MS0 run on orthorhombic HfAg3NaS4 (Imm2) finished: mean electron effective mass = 0.39 electron masses
r²SCAN+rVV10 run on orthorhombic MnSr3As3 (Pnma) (remark: without LO-TO splitting) finished: highest zone-center phonon frequency = 217 cm⁻¹
rev-vdW-DF2 run on monoclinic Ga2STe2 (C2/m), +1.2% [001]/[010] shear strain finished: mean electron effective mass = 0.28 electron masses
r²SCAN+rVV10 run on Mg3CdSn2O6 (P4mm) finished: volume = 16.0 Å³ per atom
r²SCAN run on Ca2BeGe2O7 (P-421m) finished: theoretical band gap = 4.49 eV
r²SCAN run on MnGe2Te2F2 (P-4m2) finished: quadrupole coupling size (Ge) = 14.9 MHz, highest NQR line (Ge) = 2.48 MHz, field gradient Vzz (Te) = 6.36 ×10²¹ V/m², field gradient's asymmetry (Te) = 0.43
HSE06 run on monoclinic SbOF3 (P21/c) finished: theoretical band gap = 4.16 eV
r²SCAN+rVV10 run on Cd4SiAs4 (P21), no spin finished: volume = 24.3 Å³ per atom
r²SCAN run on hexagonal ZnAuNb4C2 (P-6m2) finished: formation energy = -0.45 eV per atom
r²SCAN+U run on monoclinic Cr2P3TeO12 (Cc) finished: electron mass (at 9° from the normal to the ab plane) = 4.2 m_e, electron mass (along b) = 11 m_e, electron mass (at 9° from a) = 12 m_e
r²SCAN + SOC run on trigonal Ho2O2Se (P-3m1), hole-type charge carriers finished: Seebeck coefficient at 600 K (doping 1e+18 per cm³) = 583 μV/K, Seebeck coefficient at 600 K (doping 1e+19 per cm³) = 386 μV/K, Seebeck coefficient at 600 K (doping 1e+20 per cm³) = 199 μV/K, Seebeck coefficient at 600 K (doping 1e+21 per cm³) = 73 μV/K
HSE06 + SOC run on monoclinic In2CuAgTe2Se2 (C2), hole-type charge carriers finished: Seebeck coefficient at 300 K (doping 1e+18 per cm³) = 394 μV/K, Seebeck coefficient at 300 K (doping 1e+19 per cm³) = 216 μV/K, Seebeck coefficient at 300 K (doping 1e+20 per cm³) = 102 μV/K, Seebeck coefficient at 300 K (doping 1e+21 per cm³) = 38 μV/K
r²SCAN run on hexagonal V2NbB6 (P6/mmm) finished: quadrupole coupling size (V) = 2.77 MHz, highest NQR line (V) = 0.593 MHz, field gradient Vzz (B) = -0.34 ×10²¹ V/m², field gradient's asymmetry (B) = 0.42, quadrupole coupling size (B) = 0.331 MHz, highest NQR line (B) = 0.170 MHz
r²SCAN+rVV10 run on monoclinic TeSe2 (P21) finished: nearest neighbours (Se–Se) = 2.40 Å, nearest neighbours (Te–Se) = 2.61 Å
HSE06 run on CdHgO2 (P4/nmm) finished: density of states within about 0.2 eV of the Fermi level = 0.068 states/eV per atom
r²SCAN run on monoclinic Ga4Mg7La3 (C2/m) finished: shear modulus = 33.8 GPa, Young's modulus = 83.0 GPa, Poisson ratio = 0.23, density = 4.30 g/cm³, hydrostatic bulk modulus = 50.1 GPa, universal anisotropy index = 1.3
r²SCAN with independent particles and HSEsol's gap run on Ba3Al2Sb4 (Pnma), gap: own, wavelength: 589, thickness: 500 finished: spread of the onset of absorption between polarisations = 0.23 eV, absorption coefficient at 589 nm = 15.29 per μm, limiting solar efficiency of a film 500 nm thick = 22.5 %, electronic permittivity by independent particles = 10.48
r²SCAN run on orthorhombic Co2Tb3Ge7 (Cmmm) finished: density = 8.42 g/cm³, energy above competing phases = 10 meV/atom, states at Fermi level = 0.49 per eV per atom
r²SCAN run on rhombohedral Ag6BrF7 (R3) finished: hole mass (in the ab plane) = 1.5 m_e, hole mass (along c) = 8.9 m_e
PBEsol+DMFT run on cubic GaPdRhNi (F-43m), (001)-plane biaxial strain: +2% finished: largest lasting moment of a d shell in the paramagnet = 0.723 μB, largest instantaneous moment of a d shell = 1.167 μB
r²SCAN+rVV10 with HSE06 band edges run on TiAl(110)/Li3TaO4(010) interface (remark: this method failed a lab check: a barrier's change between two metals on one substrate) finished: electron barrier = 1.24 eV, hole barrier = 4.92 eV
G0W0+BSE run on AlVO4 (F-43m), at 4.5 GPa finished: binding energy of the lowest direct exciton = 2.819 eV, energy of the lowest bright exciton = 4.409 eV, refractive index at 589 nm with excitons = 1.598
r²SCAN run on orthorhombic TiHfSb (Pnma) finished: theoretical band gap with spin-orbit coupling = 0.00 eV
r²SCAN run on tetragonal AuAg2Sb (P4/mmm) finished: states at the Fermi level per eV per atom of its element (Ag 4d) = 0.052, states at the Fermi level per eV per atom of its element (Au 5d) = 0.082, states at the Fermi level per eV per atom of its element (Sb 5s) = 0.045, states at the Fermi level per eV per atom of its element (Sb 5p) = 0.56
r²SCAN run on 2H-Ge(10-10) surface finished: surface energy = 0.96 J/m² [measured: Ge (Fd-3m): surface energy 1.06 J/m² ({111} implied)]
SG4 run on orthorhombic In3Zn4La2Mg (C222), Pb substitutional on In (Pb_In) (4-fold site), 1 in every 9 substituted (remark: doubtful: it includes the strain energy of another functional's geometry) finished: substitution energy = 0.19 eV
WC run on tetragonal Hf2GeSiO8 (P-4m2), (001)-plane biaxial strain: +1.5% finished: hole mass (harmonic mean over directions) = 2.980 m_e, energy relative to the unstrained cell = 4.632 meV/atom, mean in-plane stress, positive in tension = 4.226 GPa
MS2 run on In2Ga2N3As (Pmm2) finished: theoretical band gap = 0.00 eV
PET-OMat-S (machine-learned potential) run on HfSc2Cu (P4/mmm) finished: formation energy = -0.11 eV per atom
r²SCAN run on orthorhombic CoGe (Pnma) finished: electron mass (along c) = 1.7 m_e, electron mass (along b) = 1.8 m_e, electron mass (along a) = 3.2 m_e
HSE06 run on rhombohedral In2Bi2Se3Te3 (R3m) finished: theoretical smallest direct gap = 1.146 eV
r²SCAN run on Mg2HgCdSe4 (P3m1) finished: elastic Debye temperature = 194.2 K